- hexagonal ErNi₄B in P6/mmm: r2SCAN incompressibility 180 GPa
- monoclinic ScSbO₄ in P2₁/c: PBEsol incompressibility 188 GPa
- orthorhombic HfRh₆In₅ in Cmmm: r2SCAN incompressibility 175 GPa
- BaPdCu2Ga4 in R-3m: r2SCAN incompressibility 73 GPa